DFT results

Formula & Symmetry & Method & Hydrogenic donor ionization energy E_D [meV] & a_B* of a hydrogen-like donor [Å] & Static relative permittivity ε_r screening a point charge \\
\hline
orthorhombic GaLiCO₄ & Pnma, #62 & DFT-PBEsol & 95.61 & 7.3 & 10.4 \\